Simulation summary

At the r2SCAN+rVV10 level, Immm RbO (001) deposited on I4̄2d copper gallium sulfide (110), lattice match 2 shows an interface separation energy of 0.309 J m-2, a shortest interfacial contact distance of 3.22 Å and an interfacial dipole shift of -2.77 eV. According to rVV10, YZnNS (space group #166) has a lowest zone-centre optic mode frequency (negative when imaginary) of 49.60 cm^-1. At the HSE06 level, LaAgOTe (space group #129) shows a formation energy per atom of -2.06 eV atom⁻¹. At the r2SCAN+rVV10 level, K₃OBr (space group #127) shows an E above hull of 3 meV/atom, a cohesive energy per atom of 2.94 eV atom⁻¹ and a density of 2.59 g/cm^3. At the r2SCAN+rVV10 level, Fm-3m NaCl(100) on P41212 MgAs4(101) shows an interface separation energy of 0.344 J m-2, a shortest interfacial contact distance of 2.49 Å and an interfacial dipole shift of -1.03 eV. At the r²SCAN level, NaRhTe₂ (space group #164) shows a V/N of 25.1 Å³/atom. At the r²SCAN level, a self-trapped hole (STH) in CuHg₂GaS₄ (space group #82) (remark: no self-trapped carrier was found) shows an energy gain of the trapped state over the delocalized state of 0.00 eV. According to HSE06 with spin–orbit coupling, electrons in Ba2HfO4 (space group Pbam) has a thermopower at 300 K for a doping level of 1e+18 cm⁻³ of -436 uV/K, a thermopower at 300 K for a doping level of 1e+19 cm⁻³ of -243 uV/K, a thermopower at 300 K for a doping level of 1e+20 cm⁻³ of -86 uV/K and a thermopower at 300 K for a doping level of 1e+21 cm⁻³ of -23 uV/K. According to r²SCAN, Y₂IrPd (space group #123) has an electric field gradient (EFG) Vzz at yttrium nuclei of -0.74 ×10²¹ V/m², an electric field gradient asymmetry η at the yttrium nucleus of 0.00, an electric field gradient (EFG) Vzz at palladium nuclei of -1.28 ×10²¹ V/m², an electric field gradient asymmetry η at the palladium nucleus of 0.00, a magnitude of the Pd quadrupole coupling constant of 20.4 MHz and a highest-frequency Pd NQR line of 6.13 MHz. According to HSE06, CdFe₂I₆Cl₂ (space group #147) has a maximum magnitude of the atomic-sphere moment μ(Fe) of 3.77 Bohr magnetons, a maximum magnitude of the atomic-sphere moment μ(Cl) of 0.19 Bohr magnetons and a maximum magnitude of the atomic-sphere moment μ(I) of 0.10 Bohr magnetons. According to r²SCAN, Ca4YAu5 (space group P4/mmm) has a mean Bader basin volume V_Bader of Ca of 13.9 Å^3, a mean Bader basin volume V_Bader of Y of 15.2 Å^3 and a mean Bader basin volume V_Bader of Au of 32.7 Å^3. According to r2SCAN+U, Co₃V(PO₄)₄ (space group #6) has a V/N of 11.2 Å³/atom. At the PBE0 level, a Si–Ca defect pair (Si_Hf–Ca_Hf) in baddeleyite-type HfO₂ (remark: some electrons of Ca_Hf–Si_Hf(-4) may be the host's own; Ca_Hf–Si_Hf(-4) may not be converged; some electrons of Si_Hf(-2) may be the host's own) shows an Eb ((Ca_Hf–Si_Hf)⁴⁻ from Ca_Hf²⁻ + Si_Hf²⁻, > 0 is attractive) of -0.36 eV. At the Meep, on r2SCAN level, orthorhombic perovskite CaRuO₃ shows a wire-grid polarizer extinction ratio at 365 nm of 17.7 dB and a wire-grid polarizer transmittance at 365 nm of 67 %. According to r2SCAN+rVV10, In₅As₃S₃ (space group #25) has an E above hull of 55 meV/atom, a cohesive energy per atom of 3.37 eV atom⁻¹ and a density of 4.83 g/cm^3. At the PBE0 level, a P–F defect pair (P_Si–F_O) in sinoite (Si₂N₂O) shows an Eb ((F_O–P_Si)²⁺ from F_O⁺ + P_Si⁺, > 0 is attractive) of -1.30 eV, an Eb ((F_O–P_Si)⁰ from F_O⁻ + P_Si⁺, > 0 is attractive) of 2.18 eV and an Eb ((F_O–P_Si)²⁻ from F_O⁻ + P_Si⁻, > 0 is attractive) of 1.01 eV. At the r²SCAN level, the (1 0 0) face of BaCaSi (space group #62) (outermost layer Ba, subsurface Ca) shows a specific surface energy of 0.58 J m-2. At the r²SCAN level, a vacancy–O defect pair (V_P–O_P) in GaP (remark: the host may rearrange around O_P–v_P(0); O_P–v_P can rearrange into a lower defect) shows a metastable (+/0) charge transition level above the VBM of 0.43 eV. According to r²SCAN, the Mössbauer hyperfine parameters of 193Ir in Zr₆VIr₅ (space group #65) has a ⟨δ⟩ relative to Ir metal of 1.61 mm/s. At the r²SCAN level, froodite (PdBi₂) shows a first-neighbor distance r(Pd–Bi) of 2.86 Å. According to r²SCAN, Hf₂Hg (space group #139) has a Wulff-shape surface energy Σγ_hkl A_hkl/ΣA_hkl of 1.73 J m-2, a fraction of the Wulff shape covered by the predominant {hkl} family of 34 %, a Wulff shape flatness of 1.15, a Wulff shape elongation of 1, an equilibrium morphology sphericity of 0.96 and an energy of formation for a particle 5 nanometres in size of 0.123 eV atom⁻¹. At the r2SCAN+rVV10 level, La₄RhPtTe₂ (space group #10) shows a reflectance at 450 nm of 40 %, a reflectance at 550 nm of 33 %, a reflectance at 633 nm of 27 % and a reflectance at 650 nm of 26 %. At the r²SCAN level, B2 TiRu shows a density of 8.541 g/cm^3, an average nearest-neighbour interatomic distance of 2.659 Å, an a-axis lattice constant of 3.071 Å and a ⟨d⟩ from the Ti site to its 8 NNs of 2.659 Å. Measurements on it find a = 3.067 Å (B2). At the r²SCAN level, La₂Co₃CuGe₄ (space group #115) shows a G of 65.2 GPa, a modulus of elasticity of 162 GPa, a Poisson's coefficient ν of 0.24, a density of 7.63 g/cm^3, a modulus of hydrostatic compression of 104 GPa and a universal elastic anisotropy (AU) of 0.31. According to r²SCAN, Ba₄YCuW₂O₁₂ (space group #123) has a bulk modulus B0 of 130 GPa. At the r²SCAN level, La₃Zn₄Sn₂ (space group #12) shows an electric field gradient (EFG) Vzz at tin nuclei of -8.44 ×10²¹ V/m² and an electric field gradient asymmetry η at the tin nucleus of 0.23. According to DD-RSH-CAM, Li on Zn's site in β-Zn2P2O7 (space group C2/m) (remark: further charges may be stable) has a (0/−) charge transition level above the VBM of 2.17 eV and a (0/−) charge transition level below the CBM of 6.08 eV. According to r2SCAN with spin–orbit coupling, positive charge carriers (holes) in BaSrSn (space group #62) (remark: The undoped crystal's own electrons and holes change the coefficient by 10 μV/K or more up to 10¹⁹ per cm³ at 600 K and up to 10²⁰ at 900 K, and the second set's often at heavier doping and lower temperature too. Those values, of which some even have their sign reversed, hang on the gap, and on giving electrons and holes the same relaxation time. r2SCAN usually makes a gap too narrow. HSE06 gives these bands a gap of 0.33 eV) has a thermopower at 600 K for a doping level of 1e+19 cm⁻³ of 287 uV/K, a thermopower at 600 K for a doping level of 1e+20 cm⁻³ of 162 uV/K and a thermopower at 600 K for a doping level of 1e+21 cm⁻³ of 41 uV/K. According to r2SCAN+rVV10, the Mössbauer hyperfine parameters of 119Sn in CrSnS₃ (space group #148) has an average isomer shift relative to CaSnO₃ or SnO₂ of 2.54 mm/s. According to evGW0@r2SCAN, ordered Ba₀.₅Ca₀.₅TiO₃ (space group #25) (cell parameters taken from BaSrTi₂O₆) has a theoretical band gap of 4.45 eV. At the r2SCAN with spin–orbit coupling level, electrons in MgCd4O5 (space group I-4) (remark: The undoped crystal's own electrons and holes change the coefficient by 10 μV/K or more up to 10¹⁸ per cm³ at 900 K, and the second set's often at heavier doping and lower temperature too. Those values hang on the gap, and on giving electrons and holes the same relaxation time. r2SCAN usually makes a gap too narrow. HSE06 gives these bands a gap of 1.62 eV) shows a thermopower at 300 K for a doping level of 1e+18 cm⁻³ of -259 uV/K, a thermopower at 300 K for a doping level of 1e+19 cm⁻³ of -100 uV/K and a thermopower at 300 K for a doping level of 1e+20 cm⁻³ of -30 uV/K. According to r²SCAN, IrCo4Ni2 (space group R3m) (-1% biaxial strain in the (0001) plane) has a DOS near EF (about ±0.2 eV) of 0.911 states/eV per atom, a spin polarisation near the Fermi level of -57.49 %, a max. atomic spin moment ms of 1.940 Bohr magnetons, a strain energy per atom of 4.048 meV/atom and an avg. in-plane stress (+ = tension) of -5.491 GPa.